{"compound": "Sc₃FeRu₂", "space_group": "P4/mmm, tetragonal", "method": "DFT (r2SCAN)", "average Bader charge of Sc [e]": 1.46, "average Bader charge of Fe [e]": -1.03, "average Bader charge of Ru [e]": -1.67}